Simulation summary

At the HSE06 level, InGa<sub>2</sub>AlSb<sub>4</sub> (Amm2) shows a unit-cell volume of 488.2 Å³ and a number of formula units Z of 2.
According to SevenNet-l3i5 (machine-learned potential), GeBi<sub>2</sub>S<sub>2</sub>Te<sub>2</sub> (Imm2) has a unit-cell volume of 472.2 Å³ and a number of atoms in the cell of 14.
At the HSEsol level, NbAs (R3m) shows a cell volume (hexagonal axes) of 205.2 Å³ and a number of formula units Z of 6.
At the r2SCAN level, BaMn<sub>3</sub>As<sub>3</sub> (P6<sub>3</sub>/m) (remark: doubtful: it relaxed to a cell whose proportions differ from the given one's by over 8%) shows a cell volume (Z = 2) of 320.4 Å³ and a volume per atom of 22.88 Å³.
According to PBE, BaY<sub>2</sub>PdO<sub>5</sub> (P4/mbm) has a cell volume (18 atoms) of 254.3 Å³.
At the r2SCAN level, SrAu<sub>2</sub>Al<sub>2</sub> (I4/mmm) shows a volume of the conventional unit cell (10 atoms) of 214.6 Å³.
At the PBE level, Li<sub>2</sub>PbMgP<sub>2</sub>O<sub>8</sub> (P-3) shows a unit-cell volume of 156.5 Å³ and a number of atoms in the cell of 14.
At the SG4 level, Sr<sub>2</sub>Ir<sub>4</sub>CuSb<sub>3</sub> (P-4m2) shows a volume of the unit cell of 204.5 Å³ and a number of formula units Z of 1.
According to r2SCAN, CdBe<sub>2</sub>O<sub>3</sub> (Pm) has a cell volume V of 656.6 Å³ and a number of formula units Z of 12.
According to r2SCAN, Rh<sub>5</sub>IrPd<sub>2</sub> (I4/mmm) has a volume of the unit cell (Z = 2) of 225.3 Å³.
According to PBE, LaCo<sub>3</sub>As<sub>3</sub> (P6<sub>3</sub>/mmc) has a unit cell volume of 257.5 Å³ and a number of formula units Z of 2.
At the LDA level, Fe2Co2Mn (I4mm) shows a unit cell volume (Z = 2) of 96.85 Å³.
At the rVV10 level, Bi<sub>2</sub>Sb<sub>3</sub>GaTe<sub>9</sub> (Cm) shows a cell volume of 1024 Å³, a number of formula units Z of 2 and a volume per atom of 34.14 Å³.
According to PBEsol, LaNiCu<sub>2</sub> (R3m) has a unit cell volume (hexagonal axes) of 208.9 Å³ and a number of atoms in the cell of 12.
According to PBE+D3(BJ), epsilon-InSe (P-6m2) has a unit cell volume of 232.2 Å³ and a number of atoms in the cell of 8.
According to r2SCAN, Sr<sub>4</sub>Pt<sub>3</sub> (P4/mmm) has a cell volume (7 atoms) of 198.5 Å³.
According to r2SCAN, MgNb<sub>2</sub>O<sub>4</sub> (Pnnm) has a cell volume V of 156.1 Å³, a number of formula units Z of 2 and a volume per atom of 11.15 Å³.
At the PBE level, K<sub>2</sub>PbSnBr<sub>6</sub> (P4/mmm) shows a unit-cell volume (10 atoms) of 415.6 Å³.
At the SCAN+rVV10 level, MgZn<sub>2</sub>SnSe<sub>4</sub> (I-42m) shows a volume of the conventional unit cell (16 atoms) of 424.8 Å³.
According to LDA, LuScV<sub>2</sub>O<sub>8</sub> (I-4m2) has a conventional cell volume of 284.0 Å³ and a number of atoms in the cell of 24.
At the PET-OMAD-S (machine-learned potential) level, CdAl<sub>2</sub>Se<sub>4</sub> (P-42m) shows a cell volume V (Z = 1) of 176.6 Å³.
According to r2SCAN, Fe<sub>14</sub>Ni<sub>5</sub>Ge<sub>10</sub> (Amm2) has a unit cell volume of 724.4 Å³ and a number of formula units Z of 2.
According to r2SCAN, In<sub>2</sub>AsPS<sub>6</sub> (Imm2) has a unit cell volume of 509.3 Å³ and a number of atoms in the cell of 20.
At the r2SCAN level, La<sub>5</sub>NS<sub>4</sub> (R-3m) shows a cell volume (hexagonal axes, Z = 3) of 719.4 Å³.
According to TM, SrY<sub>2</sub>Al<sub>9</sub> (R-3m) has a volume of the conventional unit cell (hexagonal axes) of 712.4 Å³, a number of atoms in the cell of 36 and a volume per atom of 19.79 Å³.
At the HSE12 level, V<sub>3</sub>Ta<sub>2</sub>NbC<sub>6</sub> (P4mm) shows a unit cell volume (Z = 1) of 119.8 Å³.
According to r2SCAN, Ti4Co2Pt3 (P-3m1) has a unit cell volume of 133.7 Å³ and a number of atoms in the cell of 9.
At the r2SCAN+rVV10 level, Sr<sub>4</sub>BiNTe (I4mm) shows a unit cell volume of 439.3 Å³ and a number of formula units Z of 2.
At the PBEsol level, V2CrFe (Fm-3m) shows a unit cell volume of 184.8 Å³ and a number of atoms in the cell of 16.
At the r2SCAN+rVV10 level, AgWO3(OH)·H2O (P21) shows a unit cell volume of 206.2 Å³, a number of atoms in the cell of 20 and a volume per atom of 10.31 Å³.
According to PBEsol, Sn<sub>2</sub>Cd<sub>2</sub>S<sub>3</sub>Te (P4mm) has a volume of the conventional unit cell of 193.6 Å³, a number of atoms in the cell of 8 and a volume per atom of 24.20 Å³.
At the r2SCAN+U level, KFe<sub>2</sub>Al<sub>3</sub>Si<sub>2</sub>O<sub>10</sub>(OH)<sub>2</sub> (P1) shows a unit-cell volume (22 atoms) of 250.6 Å³.